Task: estimate the DFT-r2SCAN result for Sr2CaGa8 (space group Immm).
Answer: Fermi velocity (RMS average) 6.43 10⁵ m/s, ω$_p$,a 4.60 eV, plasma frequency along the b axis 4.51 eV and plasma frequency ω$_p$ along c 1.74 eV